Computed values

As$_{2}$CdIn$_{2}$P$_{2}$Si (Fmm2, no. 42) was studied in DFT (LDA), where its CBM effective mass equals 0.06 m₀.

Cu$_{15}$Ni$_{4}$Pt (P4/mmm, no. 123) was studied in DFT (r2SCAN), where its unscreened Drude plasma energy equals 5.89 eV, its −Re(ε)/Im(ε) at a wavelength of 633 nm equals 0.42, its solar absorptance of an opaque sample equals 32 %, its luminous transmittance of a 10 nm thick film equals 23 %, its bandwidth of hyperbolic dispersion equals 0.00 eV and its mean ε2 over 800–2500 nm (interband only, no Drude term) equals 35.

hexagonal InN (10$\bar{1}$0)/tetragonal Cu$_{2}$HgGeS$_{4}$ (001) was studied in r2SCAN+rVV10, where its work of separation per unit area equals 1.15 J m⁻², its shortest interatomic distance across the interface equals 1.89 Å and its interfacial dipole shift equals -0.01 eV.

Ag$_{7}$NO$_{11}$ (Fmm2, no. 42) was studied in DFT (r2SCAN), where its calculated density equals 6.50 g/cm3.

Within r2SCAN with spin–orbit coupling, CrN$_{2}$ (P$\bar{6}$m2, no. 187) (remark: The undoped crystal's own electrons and holes change the coefficient by 10 μV/K or more up to 10¹⁸ per cm³ at 600 K and up to 10¹⁹ at 900 K, and the second set's often at heavier doping and lower temperature too. Those values hang on the gap, and on giving electrons and holes the same relaxation time. r2SCAN usually makes a gap too narrow. HSE06 gives these bands a gap of 0.47 eV) is found to have an intrinsic a-axis conductivity per unit relaxation time (σ$_{a}$/τ) at T = 300 K of 4.8e-05 ×10¹⁸ per Ω m s, an intrinsic a-axis conductivity per unit relaxation time (σ$_{a}$/τ) at T = 600 K of 0.030 ×10¹⁸ per Ω m s, an intrinsic a-axis conductivity per unit relaxation time (σ$_{a}$/τ) at T = 900 K of 0.35 ×10¹⁸ per Ω m s, a σ$_{cc}$/τ at zero doping and T = 300 K of 5.5e-05 ×10¹⁸ per Ω m s, a σ$_{cc}$/τ at zero doping and T = 600 K of 0.035 ×10¹⁸ per Ω m s and a σ$_{cc}$/τ at zero doping and T = 900 K of 0.43 ×10¹⁸ per Ω m s.

In$_{2}$Te$_{5}$(I) was studied in r2SCAN+rVV10, where its effective electron mass along a* equals 0.18 m₀, its electron effective mass m$_{e}$* along the c direction equals 0.39 m₀ and its electron effective mass along [010] equals 0.98 m₀.

Within DFT (r2SCAN), Co$_{7}$Fe (P4/mmm, no. 123) is found to have a main component V$_{zz}$ of the EFG tensor at Fe of 0.01 ×10²¹ V/m².

Within HSE06 with spin–orbit coupling, electrons in Ca3ZnGe5O14 (P321) is found to have a S at carrier concentration 1e+18 cm⁻³ and T = 300 K of -372 uV/K, a S at carrier concentration 1e+19 cm⁻³ and T = 300 K of -185 uV/K and a S at carrier concentration 1e+20 cm⁻³ and T = 300 K of -54 uV/K.

CuZn$_{13}$ (C2/m, no. 12) was studied in DFT (r2SCAN), where its rigidity modulus equals 20.8 GPa, its Young's modulus E equals 58.2 GPa, its negative ratio of transverse to axial strain equals 0.40, its calculated density equals 7.68 g/cm3, its hydrostatic bulk modulus equals 93.7 GPa and its universal elastic anisotropy index equals 0.72.

Within DD-RSH-CAM, W$_{Ta}$ in MgO$_{6}$Ta$_{2}$ (Pbcn, no. 60) is found to have an E(+/0) - E$_{VBM}$ of 4.28 eV, an E$_{CBM}$ - E(+/0) of 2.85 eV, an E(0/−) - E$_{VBM}$ of 5.85 eV, an E$_{CBM}$ - E(0/−) of 1.29 eV, an E(−/2−) - E$_{VBM}$ of 6.05 eV and an E$_{CBM}$ - E(−/2−) of 1.09 eV.

Within r2SCAN+rVV10, Au$_{2}$Rb$_{6}$Se (R$\bar{3}$m, no. 166) is found to have a net magnetization of 0.00 μB per atom.

Au$_{7}$IP$_{10}$ (P$\bar{3}$1m, no. 162) was studied in DFT (r2SCAN), where its E_above_hull equals 0.0 meV per atom, its atomisation energy per atom equals 3.47 eV per atom, its calculated density equals 8.03 g/cm3 and its heat of formation with spin-orbit effects included equals -0.191 eV per atom.

Within MACE-MPA-0+D3(BJ) (machine-learned potential), tetragonal Cu₂ScGaSe₄ (I4̄2m) is found to have a lowest q = 0 optical phonon frequency ν$_{opt}$ (minus sign if imaginary) of 33.22 cm^-1.

Within DFT (r2SCAN), Cr$_{2}$GdNaO$_{8}$ (I$\bar{4}$m2, no. 119) is found to have a Bader partial charge averaged over Na sites of 0.90 e, a Bader partial charge averaged over Gd sites of 2.27 e, a Bader partial charge averaged over Cr sites of 2.20 e and a Bader partial charge averaged over O sites of -0.95 e.

Lu (P63/mmc) (+3% biaxial strain in the (11-20) plane) was studied in HSE12, where its lowest q = 0 optical phonon frequency ν$_{opt}$ (minus sign if imaginary) equals 52.64 cm^-1.

Within DFT (r2SCAN), LaLi$_{2}$NaP$_{2}$ (P$\bar{3}$m1, no. 164) is found to have a cell volume per atom of 19.2 A^3/atom.

BiS$_{3}$Sb (Pnma, no. 62) was studied in r2SCAN+rVV10, where its calculated density equals 5.68 g/cm3, its energy relative to the most stable decomposition products equals 4 meV per atom and its atomisation energy per atom equals 3.30 eV per atom.

CaGa$_{2}$Se$_{4}$ (Cccm, no. 66) was studied in r2SCAN+rVV10, where its E_above_hull equals 10 meV per atom, its atomisation energy per atom equals 3.89 eV per atom and its calculated density equals 4.72 g/cm3. As measured, CaGa2Se4 (BaIn2Se4 type, Fddd) has a density of 4.68 g/cm³ (directly measured density).

O$_{i}$ in O$_{14}$P$_{5}$Sb (Pnma, no. 62) was studied in hybrid DFT (HSE06), where its E(2+/0) - E$_{VBM}$ equals 1.33 eV, its E$_{CBM}$ - E(2+/0) equals 4.99 eV, its E(0/2−) - E$_{VBM}$ equals 1.60 eV and its E$_{CBM}$ - E(0/2−) equals 4.72 eV.

Within DFT (r2SCAN), Cr$_{2}$W(103) surface (I4/mmm, no. 139) (no spin) is found to have a surface energy γ of 3.45 J m⁻².

Within r2SCAN+U, Mn$_{3}$O$_{6}$W (R$\bar{3}$, no. 148) (at 300 K) is found to have a 3rd-order/2nd-order force ratio in percent for thermal displacements with classical statistics of 17, a four-phonon percentage of the total scattering rate of heat-carrying phonons of 11 and a coherence contribution to lattice thermal conductivity in percent of 33.

Mn2(SO3)(OH)2 (Pnma) was studied in r2SCAN+U, where its splitting between the top valence band and the next same-spin band equals 0.00 eV.

Ag$_{2}$Ba$_{3}$P$_{4}$ (C2/m, no. 12) was studied in r2SCAN+rVV10, where its interband contribution to ε$_{2}$ at 3 eV equals 9.7 and its interband contribution to ε$_{2}$ at 5 eV equals 6.6.

Within r2SCAN+rVV10 with HSE06 band edges, V$_{Te}$ in Ca$_{3}$SrTe$_{4}$ (Cmmm, no. 65) (site 4i at 0 0.25 0, in the growth that favours it most) (remark: further charges may be stable) is found to have a formation energy in the +2 charge state with the Fermi level at the valence band maximum of -2.23 eV, a formation energy in the +1 charge state with the Fermi level at the valence band maximum of -1.17 eV and a formation energy in the 0 charge state with the Fermi level at the valence band maximum of 0.78 eV.

MoRu$_{7}$ (P$\bar{6}$m2, no. 187) was studied in DFT (r2SCAN), where its per-axis rms displacement of Mo atoms from equilibrium at 0 K equals 0.031 Å and its per-axis rms displacement of Ru atoms from equilibrium at 0 K equals 0.030 Å.

Al$_{3}$BNP$_{3}$ (Cm, no. 8) was studied in PET-OMAD-S+D3(BJ) (machine-learned potential), where its incompressibility equals 109 GPa.

Within hybrid DFT (HSE06), Ba$_{2}$InSe$_{5}$Y (Cmc2$_{1}$, no. 36) is found to have a minimum direct CB1–CB2 splitting near the CBM (HSE06, up to 5 eV) of 0.54 eV.

Within r2SCAN shifted to the HSE06 gap with spin–orbit coupling, RbTe$_{2}$Y (P6$_{3}$/mmc, no. 194) is found to have a n$_{∞}$ of 2.44, an electronic dielectric constant of 5.97, a refractive index n (λ = 589 nm) of 2.73, a static electronic birefringence of 0.129, a double refraction for 589 nm light of 0.234 and a photon energy hν at the 1 per micron onset of direct absorption of 2.67 eV.

Within DFT (r2SCAN), Cu$_{2}$O$_{14}$Sr$_{9}$Zn$_{4}$ (C2/m, no. 12) is found to have a frequency of the strongest Raman-active phonon of 588 cm^-1, a Raman peak area percent (strongest line) of 13, a Raman scattering efficiency of the most intense mode of 24 ×10⁻⁹ per cm per sr, a Raman scattering efficiency integrated over the whole spectrum of 180 ×10⁻⁹ per cm per sr and a mean optical dielectric constant of 3.92.

BeCu2SnSe4 (I-4) was studied in SevenNet-0 (machine-learned potential), where its VRH shear modulus G equals 19.84 GPa, its Hill-averaged Young's modulus equals 53.80 GPa, its C$_{11}$ equals 81.01 GPa, its C$_{12}$ equals 54.11 GPa, its C$_{13}$ equals 52.76 GPa and its C$_{33}$ equals 78.70 GPa.

As$_{2}$O$_{11}$Te$_{3}$ (P$\bar{1}$, no. 2) was studied in hybrid DFT (HSE06), where its electronic dielectric constant equals 3.79, its refr. index equals 1.95, its optical birefringence equals 0.327, its sub-bandgap reflectance equals 0.103 and its α$_{e}$ equals 26.7 Å³ per formula unit.

rhombohedral LiPb (11$\bar{2}$0)/orthorhombic Ca$_{3}$VN$_{3}$ (100) was studied in r2SCAN+rVV10, where its shortest interatomic distance across the interface equals 2.05 Å and its interfacial dipole shift equals 1.68 eV.